First-principles data

We ran r2SCAN + spin-orbit coupling on beta-silver(I) telluride (space group P2_1/c) (remark: The undoped crystal's own electrons and holes change the coefficient by 10 μV/K or more up to 10²⁰ per cm³ at 300 K, up to 10²⁰ at 600 K and up to 10²⁰ at 900 K, and the second set's often at heavier doping and lower temperature too. Those values hang on the overlap, and on giving electrons and holes the same relaxation time. r2SCAN can close a real gap. HSE06 gives these bands a gap of 0.03 eV) and found that its thermoelectric power of the undoped crystal along its lowest-resistivity direction at 300 K is -46 μV K⁻¹, its thermoelectric power of the undoped crystal along its lowest-resistivity direction at 600 K is -41 μV K⁻¹, its thermoelectric power of the undoped crystal along its lowest-resistivity direction at 900 K is -42 μV K⁻¹, its 300 K undoped thermopower along the axis of second-highest σ is -26 μV K⁻¹, its 600 K undoped thermopower along the axis of second-highest σ is -24 μV K⁻¹ and its 900 K undoped thermopower along the axis of second-highest σ is -24 μV K⁻¹.